Computed values

At the DFT (r2SCAN) level, Ti₈Al₄C₃O (P3̄m1) shows an energy above hull of 30 meV/atom, a cohesive energy of 5.83 eV/atom, a states at Fermi level of 0.35 per eV per atom, an unenhanced Sommerfeld coefficient of 13.1 mJ/(mol K²) and a density of 4.14 g/cm³.

At the DFT (r2SCAN) level, SrMgCu (Immm) shows an energy above hull of 65 meV/atom, a cohesive energy of 2.50 eV/atom, a states at Fermi level of 0.57 per eV per atom, an unenhanced Sommerfeld coefficient of 4.05 mJ/(mol K²) and a density of 3.63 g/cm³.